Computed values

Li2SeO4·H2O (space group P2_1), positive charge carriers (holes) / r2SCAN + spin-orbit coupling (remark: The holes are so heavy that they may hop rather than move in bands, which the calculation assumes) / Seebeck coefficient (1e+18 cm⁻³ doping, 600 K): 868 uV/K / Seebeck coefficient (1e+19 cm⁻³ doping, 600 K): 670 uV/K / Seebeck coefficient (1e+20 cm⁻³ doping, 600 K): 472 uV/K / Seebeck coefficient (1e+21 cm⁻³ doping, 600 K): 273 uV/K
Pd3In2Sb, (110) thin film, around 12 Å in thickness, indices relative to the ordered structure's axes, outermost In exchanged for Cd / optB88-vdW / calculated band gap: 0.00 eV
film of KMgF3(110) (Pm-3m) on ZnF2(100) (P4_2/mnm) / r2SCAN+rVV10 with HSE06 band edges / valence-band edge of KMgF3 above that of ZnF2: -0.941 eV / conduction-band edge of KMgF3 above that of ZnF2: 2.70 eV
scandium tantalate (space group P2_1/c) / HSE06+BSE / binding energy of the lowest Q = 0 exciton: 0.476 eV / BSE refractive index at 589 nm: 2.256
CsTlGeF6 (space group P312) / DFT-r2SCAN / Vzz at the Cs nucleus: 0.80 ×10²¹ V/m² / Cs-site field-gradient asymmetry parameter: 0.00 / Cs quadrupolar coupling magnitude: 0.066 MHz / highest-frequency Cs NQR line: 0.014 MHz / Vzz at the Tl nucleus: 11.9 ×10²¹ V/m² / Tl-site field-gradient asymmetry parameter: 0.00
CoNi9Ge2 (space group P4/mmm) / DFT-r2SCAN / product of resistivity and electron mean free path along the least favourable axis: 27.8 ×10⁻¹⁶ Ω m² / degree of spin polarization of the current: 40 %
BaAgScSe3 (space group P2_1/m), evaluated at temperature T = 300 K / r2SCAN+rVV10 / lattice component of thermal conductivity (κl): 1.4 W m-1 K-1 / lattice thermal conductivity κl in the absence of isotopic disorder: 1.4 W m-1 K-1 / lattice thermal conductivity at a grain size of 100 nm: 1.0 W m-1 K-1 / lattice component of thermal diffusivity: 0.92 mm²/s / volumetric heat capacity at constant volume: 1.56 MJ/(m³ K) / anharmonic phonon linewidth as a percentage of phonon frequency (weighted by heat capacity): 3.3
ilmenite-type ZnTiO3 (space group R-3), N on O's site / r2SCAN with HSE06 band edges (remark: further charges may be stable) / 0–0 transition energy for electron capture starting from charge state 0: 2.95 eV / lattice reorganization energy λ (e⁻ capture, initial q = 0): 1.02 eV / mean phonon energy Eph for capture of an electron by the 0 charge state: 62 meV / S (Huang–Rhys, lower bound) for e⁻ capture at q = 0: 16.6 / classical electron capture barrier for charge state 0: 0.91 eV / emission peak energy for radiative electron capture in charge state 0: 1.93 eV